[r²SCAN] YPdIn2 [Cmcm]: energy above hull = 8 meV/atom, cohesive energy = 4.02 eV/atom, states at Fermi level = 0.40 per eV per atom, unenhanced Sommerfeld coefficient = 3.72 mJ/(mol K²), density = 8.02 g/cm³
[r²SCAN] Ni2GeSe3 [Imm2]: energy above hull = 137 meV/atom, cohesive energy = 3.67 eV/atom, states at Fermi level = 0.59 per eV per atom, unenhanced Sommerfeld coefficient = 8.28 mJ/(mol K²), density = 5.80 g/cm³